DFT results

Q: What does r2SCAN with HSE06 band edges give for an indium-on-arsenic antisite defect in InLi₄AsO₆ [C2]?
A: The trap level Et − Ev (1-/2-) is 1.60 eV and the trap depth Ec − Et (1-/2-) is 3.29 eV.

Task: estimate the HSE06 result for magnesium substituting for lanthanum in PdZnLa₂O₆ [P2₁/c].
Answer: trap level Et − Ev (1+/1-) 0.39 eV and trap depth Ec − Et (1+/1-) 2.55 eV

Task: estimate the DD-RSH-CAM result for the sulfur vacancy in Mg₃Se₂S [Cc] (remark: further charges may be stable).
Answer: trap level Et − Ev (2+/0) 2.71 eV, trap depth Ec − Et (2+/0) 2.10 eV, trap level Et − Ev (0/1-) 4.60 eV and trap depth Ec − Et (0/1-) 0.21 eV

Q: What does r2SCAN with HSE06 band edges give for titanium substituting for silicon in HP2-SiS₂ (Wyck. 4e, frac. coords [0.37, 0.13, 0.0])?
A: The trap level Et − Ev (0/1-) is 2.98 eV and the trap depth Ec − Et (0/1-) is 0.88 eV.

Task: estimate the HSE06 result for europium substituting for calcium in MgCa₂Li₄Si₂N₆ [C2/m].
Answer: trap level Et − Ev (1+/0) 2.11 eV, trap depth Ec − Et (1+/0) 2.48 eV, trap level Et − Ev (0/1-) 4.53 eV and trap depth Ec − Et (0/1-) 0.06 eV

Task: estimate the DD-RSH-CAM result for interstitial tungsten in α-AlF₃ [R-3c] (remark: further charges may be stable).
Answer: trap level Et − Ev (2-/3-) 13.24 eV and trap depth Ec − Et (2-/3-) 2.39 eV

Q: What does HSE06 give for manganese substituting for zinc in WZn₃N₄ [Pmn2₁] (4b site (0.25, 0.33, 0.5))?
A: The trap level Et − Ev (2+/1+) is 0.15 eV, the trap depth Ec − Et (2+/1+) is 3.69 eV, the trap level Et − Ev (1+/0) is 0.59 eV and the trap depth Ec − Et (1+/0) is 3.26 eV.

Task: estimate the r2SCAN+rVV10 with HSE06 band edges result for interstitial hydrogen in GeSiSe₃ [C2/m].
Answer: trap level Et − Ev (1+/1-) 0.88 eV and trap depth Ec − Et (1+/1-) 0.67 eV

Q: What does r2SCAN with HSE06 band edges give for Si on P's site in SrSi7P10 [P1] (site 1a at 0.92 0.64 0.16)?
A: The trap level Et − Ev (1+/1-) is 0.98 eV and the trap depth Ec − Et (1+/1-) is 0.38 eV.

Q: What does r2SCAN with HSE06 band edges give for the aluminum vacancy in monoclinic NbAlO₄ (remark: further charges may be stable)?
A: The trap level Et − Ev (1+/0) is 1.19 eV, the trap depth Ec − Et (1+/0) is 3.49 eV, the trap level Et − Ev (0/1-) is 1.56 eV, the trap depth Ec − Et (0/1-) is 3.11 eV, the trap level Et − Ev (2-/3-) is 2.31 eV and the trap depth Ec − Et (2-/3-) is 2.36 eV.

Task: estimate the DD-RSH-CAM result for interstitial Pt in B-Ta2O5 [C2/c] (remark: further charges may be stable).
Answer: trap level Et − Ev (5+/4+) 0.86 eV, trap depth Ec − Et (5+/4+) 4.84 eV, trap level Et − Ev (4+/2+) 3.02 eV, trap depth Ec − Et (4+/2+) 2.69 eV, trap level Et − Ev (2+/0) 3.51 eV and trap depth Ec − Et (2+/0) 2.20 eV

Q: What does HSE06 give for interstitial hydrogen in beta-Si₃N₄ [P6₃/m]?
A: The trap level Et − Ev (1+/1-) is 3.35 eV and the trap depth Ec − Et (1+/1-) is 2.42 eV.